First-principles data

potassium cyanate in P-3m1, No. 164
functional: DFT (r2SCAN)
M_tot: 0.00 μB per formula unit

SrCa4Si2 in I4/mmm
functional: DFT (r2SCAN)
M_tot: 0.00 μB per formula unit

tin oxide Sn2O in Ibam, No. 72
functional: DFT (r2SCAN)
M_tot: 0.00 μB per formula unit

Li2Sr4Ca7Si4S14 in P-3m1
functional: r2SCAN+rVV10
M_tot: 0.00 μB per formula unit

Mn2RhH4Br in P-4m2, No. 115
functional: r2SCAN+rVV10
M_tot: 0.00 μB per formula unit

Rb2Cu2Cl5 in Pnma
functional: hybrid DFT (HSE06)
remark: the magnetic order is undecided
M_tot: 1.00 μB per formula unit

FeCo2Rh intermetallic in I4/mmm, No. 139
functional: BLYP
remark: another spin order may be lower
M_tot: 5.92 μB per formula unit

KTlInTiCl6 in R3, No. 146
functional: HISS
remark: another spin order may be lower
M_tot: 1.0 μB per formula unit

cesium potassium osmium oxide Cs2K2OsO4 in C2/m, No. 12
functional: hybrid DFT (HSE06)
remark: other calculations of this phase find no net moment
M_tot: 2.00 μB per formula unit

Ca2Pt3O8 in R-3m
functional: r2SCAN+rVV10
M_tot: 0.00 μB per formula unit

LaYOsIr3 in R-3m
functional: DFT (r2SCAN)
M_tot: 0.2 μB per formula unit

antiperovskite Sr3SnO in Pm-3m
functional: r2SCAN+rVV10
M_tot: 0.00 μB per formula unit